Calculations on Mn2Ni9Al [No. 123] with DFT-r2SCAN yield a net magnetization of 0.99 μB per atom.